{"compound": "InGa2AlO6", "space_group": "R3, no. 146", "method": "PBE+D3", "cell volume V (hexagonal axes) [Å³]": 310.6, "number of atoms in the cell": 30}
{"compound": "KCuSe", "space_group": "P4/nmm, no. 129", "method": "HSE06 hybrid DFT", "unit cell volume [Å³]": 139.9, "number of atoms in the cell": 6}